Calculations on the (211) face of Mo2Tc (#139) with r2SCAN+rVV10 yield a work function Φ of 4.2 eV.

Calculations on KAgZnCl5 (#15) with r2SCAN+rVV10 yield a principal EFG component V_zz at the K site of 1.48 ×10²¹ V/m², a η_Q(K) of 0.66, a magnitude of e²qQ/h at the K site of 2.16 MHz, a highest nuclear quadrupole resonance frequency of potassium of 1.15 MHz, a principal EFG component V_zz at the Ag site of -9.11 ×10²¹ V/m² and a η_Q(Ag) of 0.82.

With HSE06, we obtain for Be_{C}–Mg_{C} in diamond (C) a binding energy (energy cost of separating the pair) for Be_{C}^{0} + Mg_{C}^{1+} → (Be_{C}–Mg_{C})^{1+} of 5.70 eV, a binding energy (energy cost of separating the pair) for Be_{C}^{1-} + Mg_{C}^{1+} → (Be_{C}–Mg_{C})^{0} of 6.41 eV, a binding energy (energy cost of separating the pair) for Be_{C}^{1-} + Mg_{C}^{0} → (Be_{C}–Mg_{C})^{1-} of 5.45 eV and a binding energy (energy cost of separating the pair) for Be_{C}^{1-} + Mg_{C}^{1-} → (Be_{C}–Mg_{C})^{2-} of 4.38 eV.

Calculations on CuSn2Te3 (#71) (uniaxially strained by +3.6% along [100]) with r²SCAN yield an a of 4.377 Å, a cell length b of 6.118 Å, a lattice parameter c of 12.56 Å, a mass density of 6.749 g/cm3, a mean distance to the closest neighbouring atom of 2.968 Å and a shortest center-to-vertex distance in the Sn coordination polyhedron of 3.077 Å.

Calculations on C16H15N3O2 (#9) with r2SCAN+rVV10 yield a cell volume per atom of 9 Å^3/atom.

With r²SCAN, we obtain for LuRe2 (#194) an average vibrational frequency of the lutetium atoms of 120 1/cm and an average vibrational frequency of the rhenium atoms of 135 1/cm.

Calculations on ScHfPt4In2 (#187) with r²SCAN yield an absorptive part of the interband relative permittivity at 3 eV of 15 and an absorptive part of the interband relative permittivity at 5 eV of 8.2.

Calculations on the (31-2) face of Co8Ni3 (#12) with r²SCAN yield a work function Φ of 5.0 eV.

With r2SCAN+rVV10, we obtain for AlCrS3 (#36) (300 K) a percentage ratio of third-order to harmonic forces under classical thermal sampling of 15, a percent of heat-carrying phonon scattering due to four-phonon processes of 4 and a percentage of κ_lat carried by phonon coherences of 0.00.

With r²SCAN, we obtain for ZnAl (#8) an absorptive part of the interband relative permittivity at 0.5 eV of 124, an absorptive part of the interband relative permittivity at 0.75 eV of 42, an absorptive part of the interband relative permittivity at 1 eV of 20, an absorptive part of the interband relative permittivity at 1.25 eV of 12, an absorptive part of the interband relative permittivity at 1.5 eV of 11 and an absorptive part of the interband relative permittivity at 2 eV of 30.

Calculations on H6O2ICl (#160) with HSE06+D3 yield a min. optical phonon freq. at Γ (imag. as negative) of 57.02 1/cm.

Calculations on Ni2O(SO4) (#12) with r2SCAN+U yield an average partial charge on nickel by Bader partitioning of 1.38 e, an average partial charge on sulfur by Bader partitioning of 4.09 e and an average partial charge on oxygen by Bader partitioning of -1.37 e.

With r²SCAN, we obtain for Sc5Sb2As2 (#64) a net spin magnetic moment including spin–orbit interaction of 2.51 μB per formula unit.

With r2SCAN+U, we obtain for CaInNpCl6 (#163) a principal EFG component V_zz at the Ca site of 0.53 ×10²¹ V/m², a η_Q(Ca) of 0.00, a magnitude of e²qQ/h at the Ca site of 0.523 MHz, a highest nuclear quadrupole resonance frequency of calcium of 0.112 MHz, a principal EFG component V_zz at the In site of 0.159 ×10²¹ V/m² and a η_Q(In) of 0.00.

With r²SCAN, we obtain for LaY3Pd4O10 (#6) ((001) biaxial strain, ε = -1.2%) a static dielectric constant ε_0 of 17.

Calculations on holes in RuPS (P21/c) with HSE06 + spin-orbit coupling yield a Seebeck coefficient S at T = 600 K and doping concentration 1e+18 cm⁻³ of 647 μV K⁻¹, a Seebeck coefficient S at T = 600 K and doping concentration 1e+19 cm⁻³ of 450 μV K⁻¹, a Seebeck coefficient S at T = 600 K and doping concentration 1e+20 cm⁻³ of 262 μV K⁻¹ and a Seebeck coefficient S at T = 600 K and doping concentration 1e+21 cm⁻³ of 124 μV K⁻¹.